Task: estimate the r2SCAN+U result for Fe$_{8}$Ti$_{3}$O$_{18}$ in #143.
Answer: shear modulus G 87 GPa and Young's modulus 226 GPa

Q: What does r2SCAN meta-GGA give for Y2Fe2C3 in C2/m?
A: The shear modulus G is 66.2 GPa, the Young's modulus is 170 GPa, the Poisson's ratio is 0.29, the mass density is 5.86 g cm⁻³, the hydrostatic bulk modulus is 129 GPa and the universal anisotropy is 0.94.

Task: estimate the r2SCAN meta-GGA result for delafossite AgInO$_{2}$ in #166.
Answer: shear modulus G 32 GPa and Young's modulus 88 GPa

When ErAgTe2 (P-421m) is measured, the density is 7.6 g/cm³ (tetragonal, AgGdTe2 type, single crystal, X-ray).
Q: What does r2SCAN+rVV10 give for ErAgTe$_{2}$ in #113?
A: The shear modulus G is 24.5 GPa, the Young's modulus is 63.3 GPa, the Poisson's ratio is 0.29, the mass density is 7.71 g cm⁻³, the hydrostatic bulk modulus is 49.9 GPa and the universal anisotropy is 0.75.

Q: What does r2SCAN meta-GGA give for Pd$_{2}$PtSn$_{4}$ in #166?
A: The shear modulus G is 35.3 GPa, the Young's modulus is 95.6 GPa, the Poisson's ratio is 0.35, the mass density is 9.88 g cm⁻³, the hydrostatic bulk modulus is 109 GPa and the universal anisotropy is 0.57.

Q: What does r2SCAN meta-GGA give for Mg$_{9}$Ge$_{5}$ in #148?
A: The shear modulus G is 42.5 GPa, the Young's modulus is 102 GPa, the Poisson's ratio is 0.20, the mass density is 3.45 g cm⁻³, the hydrostatic bulk modulus is 57.0 GPa and the universal anisotropy is 0.35.

Task: estimate the r2SCAN meta-GGA result for ErPtSn in #189.
Answer: shear modulus G 61.3 GPa, Young's modulus 158 GPa, Poisson's ratio 0.29, mass density 12.6 g cm⁻³, hydrostatic bulk modulus 124 GPa and universal anisotropy 0.16

Q: What does r2SCAN meta-GGA give for YTaC2 in Pnma?
A: The shear modulus G is 106 GPa and the Young's modulus is 268 GPa.